Task: estimate the HSE06 result for BaSrCoF₆ (P3̄1c).
Answer: largest unsigned sphere-projected magnetic moment among cobalt sites 2.67 μ_B

Q: What does HSE06 give for Ta₃WSe₂S₆ (Imm2)?
A: The largest unsigned sphere-projected magnetic moment among tantalum sites is 0.37 μ_B.

Q: What does HSE06 give for Mg₁₄MnVO₁₆ (Pmmm)?
A: The largest unsigned sphere-projected magnetic moment among manganese sites is 4.15 μ_B and the largest unsigned sphere-projected magnetic moment among vanadium sites is 2.17 μ_B.

Q: What does HSE06 give for Li₃Fe(CO₃)(PO₄) (P2₁/m)?
A: The largest unsigned sphere-projected magnetic moment among iron sites is 3.42 μ_B.